First-principles data

- BaZrO₃/PbZrO₃ heterojunction, coherently strained to (001)-oriented PbZrO₃: a dielectric-dependent hybrid + spin-orbit coupling hole barrier from the first layer into the second -1.019 eV, calculated first layer's gap 5.262 eV, calculated second layer's gap 3.495 eV
- ReH₇C₂O₅ in P1̄, No. 2: r2SCAN+rVV10 mean electron effective mass 8.80 m_e
- YH₂Cl (112̄0) surface in P6/mmm, No. 191, t_film = 7.6 Å: LDA surface ionization energy 5.28 eV
- Ba₂PtAmO₆ in C2/m, No. 12: r2SCAN shifted to the HSE06 gap refractive index at 589 nm (at 33° from c) 2.64, refractive index at 589 nm (at 13° from a) 2.79, refractive index at 589 nm (along b) 2.80